K3NpO4(OH)2·2H2O in P21/c / r2SCAN / root mean square displacement (RMSD) of O along the crystallographic a axis at 298 K 0.134 Å / r.m.s. amplitude of vibration of oxygen parallel to the b axis at 298 K 0.144 Å / rms displacement of O along c at 298 K 0.132 Å / root mean square displacement (RMSD) of H along the crystallographic a axis at 298 K 0.171 Å / r.m.s. amplitude of vibration of hydrogen parallel to the b axis at 298 K 0.174 Å / rms displacement of H along c at 298 K 0.177 Å